Crystal	Symmetry	Functional	Enthalpy of formation [eV/atom]
tetragonal LaTi2Ga4	I4/mmm	DFT-r2SCAN	-0.55